DFT results

r2SCAN run on Y2Pd4P3 (I-4m2, tetragonal) finished: Pd–P nearest-neighbor distance = 2.27 Å, Y–P nearest-neighbor distance = 3.05 Å
PBEsol run on TaTi2SiC4 (P3m1, trigonal), biaxial ε∥ = -3%, (10-10) plane finished: volume per atom = 12.1 Å^3/atom